Calculated properties

Within GGA-PBEsol, Co2NCl (space group P-4m2) is found to have a unit cell volume (4 atoms) of 48.69 Å³ and a volume per atom of 12.17 Å³.
CuSnBi (space group I4mm, tetragonal) was studied in rVV10, where its unit cell volume equals 146.8 Å³, its number of atoms in the cell equals 6 and its volume per atom equals 24.46 Å³.
Within GGA-PBEsol, Zr<sub>4</sub>HfO<sub>10</sub> (space group Immm, orthorhombic) is found to have a unit cell volume of 323.9 Å³ and a number of formula units Z of 2.
ScInTa<sub>2</sub>O<sub>8</sub> (space group P2, monoclinic) was studied in GGA-PBEsol, where its unit cell volume equals 142.3 Å³, its number of atoms in the cell equals 12 and its volume per atom equals 11.86 Å³.